Si$_{0.3333}$O$_{0.6667}$ glass, substitutional Sn on the Si site (Sn$_\text{Si}$), arithmetic mean over sites; HSE06 hybrid DFT (remark: this method missed its lab check; a learned potential made the glass; HSE06 spreads holes too much in silica; often inside a band); vertical charge transition level above the VBM, charge -1 to -2: 7.77 eV; E$_{c}$ − E$_{vert}$(-1→-2): -0.28 eV
Al$_{0.4}$O$_{0.6}$ glass, substitutional Ir on the Al site (Ir$_\text{Al}$), arithmetic mean over sites; HSE06 hybrid DFT (remark: this method missed its lab check; a learned potential made the glass); vertical charge transition level above the VBM, charge +2 to +1: 2.20 eV; E$_{c}$ − E$_{vert}$(+2→+1): 3.26 eV; vertical charge transition level above the VBM, charge +1 to 0: 3.40 eV; E$_{c}$ − E$_{vert}$(+1→0): 2.06 eV; vertical charge transition level above the VBM, charge 0 to +1: 0.77 eV; E$_{c}$ − E$_{vert}$(0→+1): 4.69 eV
amorphous In2O3, Ca on In's site, mean over sites; HSE06 hybrid DFT (remark: this method missed its lab check; a learned potential made the glass; only 2 of 6 sites gave a value); vertical charge transition level above the VBM, charge -1 to 0: 0.04 eV; E$_{c}$ − E$_{vert}$(-1→0): 2.07 eV
Hf$_{0.3333}$O$_{0.6667}$ glass, substitutional Zr on the Hf site (Zr$_\text{Hf}$), arithmetic mean over sites; HSE06 hybrid DFT (remark: this method missed its lab check; a learned potential made the glass; only 3 of 6 sites gave a value); vertical charge transition level above the VBM, charge -1 to 0: 3.88 eV; E$_{c}$ − E$_{vert}$(-1→0): 1.80 eV
Ta$_{0.2857}$O$_{0.7143}$ glass, Ti interstitial (Ti$_\text{i}$), arithmetic mean over sites; HSE06 hybrid DFT (remark: this method missed its lab check; a learned potential made the glass; only 1 of 6 sites gave a value); vertical charge transition level above the VBM, charge +2 to +1: 4.69 eV; E$_{c}$ − E$_{vert}$(+2→+1): 0.36 eV
W$_{0.25}$O$_{0.75}$ glass, Cl interstitial (Cl$_\text{i}$), arithmetic mean over sites; HSE06 hybrid DFT (remark: this method missed its lab check; a learned potential made the glass; only 2 of 6 sites gave a value); vertical charge transition level above the VBM, charge 0 to +1: -0.54 eV; E$_{c}$ − E$_{vert}$(0→+1): 4.30 eV
Zr$_{0.1818}$Al$_{0.1818}$O$_{0.6364}$ glass, substitutional Ce on the Zr site (Ce$_\text{Zr}$), arithmetic mean over sites; HSE06 hybrid DFT (remark: this method missed its lab check; a learned potential made the glass); vertical charge transition level above the VBM, charge 0 to -1: 4.25 eV; E$_{c}$ − E$_{vert}$(0→-1): 1.03 eV; vertical charge transition level above the VBM, charge -1 to 0: 1.69 eV; E$_{c}$ − E$_{vert}$(-1→0): 3.58 eV
amorphous HfSiO4, interstitial Pt, mean over sites; HSE06 hybrid DFT (remark: this method missed its lab check; a learned potential made the glass); vertical charge transition level above the VBM, charge +1 to 0: 4.42 eV; E$_{c}$ − E$_{vert}$(+1→0): 1.52 eV; vertical charge transition level above the VBM, charge 0 to +1: 1.00 eV; E$_{c}$ − E$_{vert}$(0→+1): 4.94 eV; vertical charge transition level above the VBM, charge -1 to 0: 1.99 eV; E$_{c}$ − E$_{vert}$(-1→0): 3.94 eV